First-principles data

PET-OMAD-S (machine-learned potential) gives Pb6S5Se [C2/m] a unit cell volume (24 atoms) of 628.3 Å³.
GFN1-xTB (tight binding) gives Al6SbP2As3 [P31m] a conventional cell volume of 263.1 Å³ and a number of atoms in the cell of 12.
DFT-PBEsol gives ZrTa2C3 [I4/mmm] a volume of the conventional unit cell (Z = 2) of 137.6 Å³.
DFT-r2SCAN gives TlBi [P2_1/m] a volume of the conventional unit cell (Z = 2) of 128.5 Å³ and a volume per atom of 32.12 Å³.
DFT-r2SCAN gives Hg3AlSn4 [Cmmm] (remark: doubtful: it relaxed to a cell whose proportions differ from the given one's by over 8%) a unit cell volume (Z = 2) of 402.3 Å³.
DFT-r2SCAN gives WRe [Pm-3m] a unit cell volume of 30.62 Å³, a number of formula units Z of 1 and a volume per atom of 15.31 Å³.
PET-OMat (a learned potential that was trained on PBE), at its own relaxed structure and not DFT's gives β-beryllium diiodide a unit-cell volume (96 atoms) of 3684 Å³.
DFT-r2SCAN predicts that Li3Rh2Sn3 [R3m] has a volume of the conventional unit cell (hexagonal axes, Z = 3) of 393.4 Å³.
RPBE gives Cs2Sb [Pnma] (remark: it relaxed far from the starting structure) a cell volume of 1340 Å³ and a number of formula units Z of 8.
r2SCAN+SOC gives Zr2PtAl3 [Cmmm] a cell volume of 210.6 Å³ and a number of formula units Z of 2.
PET-OMAD-S (machine-learned potential) gives Sr3Ga3SiGe2H3 [R3] a unit cell volume (hexagonal axes) of 661.6 Å³, a number of atoms in the cell of 36 and a volume per atom of 18.38 Å³.
DFT-r2SCAN predicts that U2Os3Al [R-3m] has a unit-cell volume (hexagonal axes) of 311.0 Å³ and a number of formula units Z of 3.
DFT-r2SCAN predicts that Fe2Ga [P-3m1] has a cell volume V of 37.13 Å³ and a number of formula units Z of 1.
DFT (LDA) predicts that cubic Laves phase YIr2 has a conventional cell volume (24 atoms) of 412.6 Å³.
DFT-PBEsol predicts that Sn4SSe2Te [Cmmm] has a cell volume V of 427.5 Å³, a number of formula units Z of 2 and a volume per atom of 26.72 Å³.
DFT-PBEsol predicts that GaAlCO [P3m1] has a volume of the unit cell (4 atoms) of 47.87 Å³.
DFT-PBEsol gives iridium (Ir) a unit cell volume of 56.32 Å³ and a number of atoms in the cell of 4.
DFT-HSE06 gives BaMgAsH [P4/nmm] a cell volume (Z = 2) of 184.4 Å³.
r2SCAN+U gives Fe(OH)2F [Cc] a cell volume V (24 atoms) of 201.4 Å³.
DFT-r2SCAN gives Mo4VRu [P4/mmm] a unit cell volume of 89.66 Å³ and a number of formula units Z of 1.
PET-OMAD-S (machine-learned potential) gives SrAs [Immm] a unit cell volume of 254.1 Å³, a number of formula units Z of 4 and a volume per atom of 31.76 Å³.
SevenNet-l3i5 (machine-learned potential) gives Ag2CdZn3Ga2S8 [P1] a cell volume of 350.5 Å³ and a number of formula units Z of 1.
DFT-r2SCAN gives dithulium trisulfide (Tm2S3) [P2_1/m] a cell volume of 441.4 Å³ and a number of atoms in the cell of 20.
rev-vdW-DF2 predicts that Sb4O3 [R-3m] has a unit cell volume (hexagonal axes) of 412.9 Å³, a number of atoms in the cell of 21 and a volume per atom of 19.66 Å³.
rev-vdW-DF2 predicts that HfSnPtS6 [P3m1] has a unit cell volume of 190.6 Å³ and a number of atoms in the cell of 9.
DFT-r2SCAN predicts that Pd3PtAl4 [I4/mmm] has a cell volume V (Z = 2) of 228.0 Å³.
DFT-r2SCAN gives CaP7 [P21/c] a unit cell volume of 658.2 Å³ and a number of atoms in the cell of 32.
PET-OMat-S+D3(BJ) (machine-learned potential) gives Cd4Se3Te [Pm] a volume of the unit cell of 241.1 Å³ and a number of formula units Z of 1.
DFT-r2SCAN predicts that c-titanium disulphide has a cell volume of 945.1 Å³ and a number of atoms in the cell of 48.
DFT-r2SCAN gives A15 triniobium germanide [Pm-3n] a unit cell volume (Z = 2) of 136.1 Å³.
SevenNet-l3i5 (machine-learned potential) predicts that Mg2AuCu3 [R-3m] has a unit-cell volume (hexagonal axes, Z = 3) of 281.2 Å³.
DFT-r2SCAN gives Zr4Zn2O [C2/m] a unit-cell volume (14 atoms) of 245.6 Å³.